Computed values

PtRu in R-3m by r²SCAN -> unit cell volume (hexagonal axes) 173.4 Å³, number of formula units Z 6
PdRuSi2 in Pmma by GGA-PBEsol -> volume of the conventional unit cell 104.4 Å³, number of atoms in the cell 8
GeMoO8Y2 in I-4 by CHGNet 0.3.0+D3(BJ) (machine-learned potential) -> volume of the conventional unit cell (Z = 2) 290.1 Å³, volume per atom 12.09 Å³
Cd2SSe in P3m1 by PBE+D4 -> unit cell volume 107.8 Å³, number of formula units Z 1, volume per atom 26.95 Å³